{"formula": "Cu1 Y2 Zn1", "sg": "#123", "xc": "rMS-RPBEl", "unit-cell volume [Å³]": 88.27, "number of formula units Z": 1}
{"formula": "MoSn2O6", "sg": "P42/mnm", "xc": "PET-OMat-S (machine-learned potential)", "unit-cell volume [Å³]": 222.8, "number of formula units Z": 2}
{"formula": "AgIn5Se8", "sg": "P-42m", "xc": "r2SCAN", "unit-cell volume [Å³]": 407.5, "number of atoms in the cell": 14}
{"formula": "O8 Sr1 V4", "sg": "#12", "xc": "HSE06", "unit-cell volume (Z = 2) [Å³]": 354.1}
{"formula": "Ge1 K1 Mg1 O4 Rb1", "sg": "#82", "xc": "LDA", "unit-cell volume (16 atoms) [Å³]": 244.4}
{"formula": "As1 Nb4 P3", "sg": "#25", "xc": "PBEsol", "unit-cell volume [Å³]": 127.5, "number of atoms in the cell": 8}
{"formula": "Cu1 Hf2 Sn1", "sg": "#123", "xc": "SevenNet-l3i5 (machine-learned potential)", "unit-cell volume [Å³]": 77.49, "number of atoms in the cell": 4}
{"formula": "Ni5O4S", "sg": "P63/mmc", "xc": "r2SCAN", "unit-cell volume (Z = 2) [Å³]": 197.8, "volume per atom [Å³]": 9.890}
{"formula": "Al1 B6 O18 Sc1 Sr6", "sg": "#148", "xc": "HSE06", "unit-cell volume (hexagonal axes, 96 atoms) [Å³]": 1135, "volume per atom [Å³]": 11.82}
{"formula": "Al2 La1 O6 Y1", "sg": "#121", "xc": "SevenNet-0 (machine-learned potential)", "unit-cell volume [Å³]": 215.0, "number of formula units Z": 2}
{"formula": "Li2 O1", "sg": "#224", "xc": "r2SCAN", "unit-cell volume [Å³]": 71.29, "number of formula units Z": 2}
{"formula": "Ni2GaO2(BO3) ludwigite", "xc": "HSE06", "unit-cell volume [Å³]": 333.0, "number of atoms in the cell": 36}
{"formula": "AgAlSTe", "sg": "I212121", "xc": "PBEsol", "remark": "doubtful: two programs disagree under PBEsol", "unit-cell volume [Å³]": 398.6, "number of formula units Z": 4, "volume per atom [Å³]": 24.91}
{"formula": "Mn1 O4 V1", "sg": "#63", "xc": "r²SCAN+U", "unit-cell volume [Å³]": 282.5, "number of atoms in the cell": 24, "volume per atom [Å³]": 11.77}
{"formula": "Ni1 Si1 V1", "sg": "#62", "xc": "PBEsol", "unit-cell volume [Å³]": 142.4, "number of atoms in the cell": 12, "volume per atom [Å³]": 11.87}
{"formula": "BaSrF2I2", "sg": "R-3m", "xc": "vdW-DF-C09", "unit-cell volume (hexagonal axes) [Å³]": 525.4, "number of formula units Z": 3}
{"formula": "Al1 B4 Cr4 In1", "sg": "#12", "xc": "r2SCAN", "unit-cell volume [Å³]": 199.5, "number of atoms in the cell": 20}
{"formula": "Al3 B1 Ga2 N6", "sg": "#156", "xc": "MACE-MPA-0 (machine-learned potential)", "unit-cell volume (12 atoms) [Å³]": 122.6, "volume per atom [Å³]": 10.22}
{"formula": "O2 Sr1", "sg": "#205", "xc": "r2SCAN", "unit-cell volume (12 atoms) [Å³]": 191.7}
{"formula": "COS", "sg": "R3m", "xc": "HSE06+D3", "unit-cell volume (hexagonal axes, Z = 3) [Å³]": 194.2}
{"formula": "As1 O4 Tl3", "sg": "#147", "xc": "r²SCAN+rVV10", "unit-cell volume (Z = 2) [Å³]": 319.8}
{"formula": "Bi2 O5 Te1", "sg": "#39", "xc": "PBE0", "unit-cell volume [Å³]": 1085, "number of formula units Z": 8}
{"formula": "Cd1 In1 O4 Sc1", "sg": "#74", "xc": "r2SCAN", "unit-cell volume [Å³]": 377.5, "number of atoms in the cell": 28}
{"formula": "Ag3 Br8 Th1", "sg": "#166", "xc": "r²SCAN+rVV10", "unit-cell volume (hexagonal axes) [Å³]": 1067, "number of formula units Z": 3}